Compound  Space group  System  Theory  Remark  Seebeck coefficient (1e+18 cm⁻³ doping, 600 K) [μV/K]  Seebeck coefficient (1e+19 cm⁻³ doping, 600 K) [μV/K]  Seebeck coefficient (1e+20 cm⁻³ doping, 600 K) [μV/K]  Seebeck coefficient (1e+21 cm⁻³ doping, 600 K) [μV/K]
AlTa3(PO4)6  R3  electrons  HSE06 with spin–orbit coupling  The electrons are so heavy that they may hop rather than move in bands, which the calculation assumes  -757  -558  -360  -162
SbSeI  Pnma  electrons  r2SCAN with spin–orbit coupling  -  -589  -392  -200  -46
half-Heusler HoPtBi  -  electrons  r2SCAN with spin–orbit coupling  The undoped crystal's own electrons and holes change the coefficient by 10 μV/K or more up to 10¹⁹ per cm³ at 300 K, up to 10²⁰ at 600 K and up to 10²⁰ at 900 K, and the second set's often at heavier doping and lower temperature too. Those values hang on the overlap, and on giving electrons and holes the same relaxation time. In the DFT code and without spin-orbit coupling, HSE06 gives these bands no gap  -62  -73  -106  -67
Ba3Al2P4  Pnma, orthorhombic  electrons  HSE06 with spin–orbit coupling  -  -671  -474  -283  -113
ordered Sr0.8Ca0.2Te  I4/mmm, tetragonal  electrons  HSE06 with spin–orbit coupling  -  -563  -366  -178  -49
SrScSi4N7  P6_3mc, hexagonal  holes  HSE06 with spin–orbit coupling  -  750  552  353  154
LiAgV2O4F4  P2/c  electrons  HSE06 with spin–orbit coupling  The electrons are so heavy that they may hop rather than move in bands, which the calculation assumes  -855  -656  -458  -256
Cu2CdSnTe3Se  Cm  holes  HSE06 with spin–orbit coupling  -  478  336  171  65